Computed values

When Rb2HgSnTe4 (I-42m) is calculated with HSEsol, the net moment per formula unit is 0.00 μB.

When NiAl$_{2}$S$_{4}$ (#12) is calculated with DFT-HSE06, the net moment is 0.00 μB/formula unit.

When sodium perrhenate (NaReO$_{4}$) (#88) is calculated with r2SCAN+rVV10, the net moment per formula unit is 0.00 μB.

When TaRhNiMn (#119) is calculated with DFT (LDA), the total magnetic moment is 0.00 μB per formula unit.